DFT results

With r2SCAN+D4, we obtain for K₂Se (No. 62) a unit cell volume of 404.2 Å³ and a number of formula units Z of 4.

With r2SCAN+D4, we obtain for CoTa2O6 (P42/mnm) a unit cell volume (Z = 2) of 204.5 Å³ and a volume per atom of 11.36 Å³.

With r2SCAN+D3(BJ), we obtain for Ti5SSe5Te4 (P3m1) a unit cell volume of 354.4 Å³, a number of atoms in the cell of 15 and a volume per atom of 23.63 Å³.

With rev-vdW-DF2, we obtain for BiSBr (No. 186) a volume of the conventional unit cell (Z = 2) of 179.2 Å³.

With PET-OMat-S+D3(BJ) (machine-learned potential), we obtain for wurtzite InP (P63mc) a volume of the unit cell (Z = 2) of 102.3 Å³.

Calculations on Be₂CuTlTe₄ (No. 82) with r2SCAN meta-GGA yield a cell volume V of 426.1 Å³ and a number of atoms in the cell of 16.

With PET-OMAD-S+D3(BJ) (machine-learned potential), we obtain for BeZnTe2 (Pmc21) a unit-cell volume of 192.1 Å³, a number of atoms in the cell of 8 and a volume per atom of 24.01 Å³.

Calculations on Na₆Fe₂C₄O₁₆S (No. 70) with r2SCAN+U yield a volume of the conventional unit cell (232 atoms) of 2684 Å³ and a volume per atom of 11.57 Å³.

Calculations on SnHgCu₂S₂Te₂ (No. 42) with SCAN+rVV10 yield a cell volume of 800.3 Å³ and a number of atoms in the cell of 32.

Calculations on MoNb₇Ti₂Te₁₆ (No. 187) with r2SCAN meta-GGA yield a unit cell volume (26 atoms) of 677.6 Å³ and a volume per atom of 26.06 Å³.

With DFT (PBE), we obtain for VNb₂HfC₄ (No. 160) a conventional cell volume (hexagonal axes, 24 atoms) of 264.3 Å³.

With DFT (PBEsol), we obtain for HfFe4Pd (F-43m) a unit-cell volume of 307.9 Å³ and a number of atoms in the cell of 24.